First-principles data

Calculations on Na4CeY3S8 (R-3m) with r²SCAN yield an avg. Bader charge (Na) of 0.87 e, an avg. Bader charge (Ce) of 1.87 e, an avg. Bader charge (Y) of 2.04 e and an avg. Bader charge (S) of -1.43 e.